{"formula": "TeSeO4", "sg": "Pmc21, orthorhombic", "xc": "SevenNet-0+D3(BJ) (machine-learned potential)", "remark": "doubtful: it relaxed to a cell whose proportions differ from the given one's by over 8%", "cell volume V [Å³]": 170.2, "number of atoms in the cell": 12}
{"formula": "Ta4MoS10", "sg": "Cmcm", "xc": "r2SCAN+rVV10", "volume of the unit cell [Å³]": 1150, "number of formula units Z": 4}
{"formula": "Hf3P", "sg": "Cmcm", "xc": "PET-MAD-S 1.6 (machine-learned potential)", "conventional cell volume [Å³]": 305.4, "number of formula units Z": 4}
{"formula": "Ru2Nb3N5", "sg": "R-3m, rhombohedral", "xc": "PBE", "cell volume (hexagonal axes) [Å³]": 313.3, "number of atoms in the cell": 30}
{"formula": "Ag5CuSn2", "sg": "Pmm2, orthorhombic", "xc": "PET-OMat-S (machine-learned potential)", "unit cell volume [Å³]": 149.6, "number of formula units Z": 1}
{"formula": "Sc3Ru2Ni", "sg": "P4/mmm, tetragonal", "xc": "r2SCAN+rVV10", "cell volume [Å³]": 95.42, "number of atoms in the cell": 6}
{"formula": "CoPt3Pd8Ni4", "sg": "R3m, rhombohedral", "xc": "MACE-MPA-0 (machine-learned potential)", "volume of the conventional unit cell (hexagonal axes, Z = 3) [Å³]": 683.2}
{"formula": "Ca6GaAl", "sg": "I4/mmm, tetragonal", "xc": "MACE-MPA-0 (machine-learned potential)", "conventional cell volume (16 atoms) [Å³]": 534.9, "volume per atom [Å³]": 33.43}
{"formula": "Mg2RuAl", "sg": "P63/mmc, hexagonal", "xc": "TM", "volume of the conventional unit cell [Å³]": 138.2, "number of formula units Z": 2}
{"formula": "YB4", "sg": "P4/mbm", "xc": "revTPSS", "unit-cell volume (Z = 4) [Å³]": 200.2}
{"formula": "MgTiNiIr", "sg": "F-43m, cubic", "xc": "r2SCAN", "unit cell volume (Z = 4) [Å³]": 225.4}
{"formula": "V3ZnN", "sg": "Cmcm, orthorhombic", "xc": "r2SCAN", "conventional cell volume (Z = 4) [Å³]": 235.0}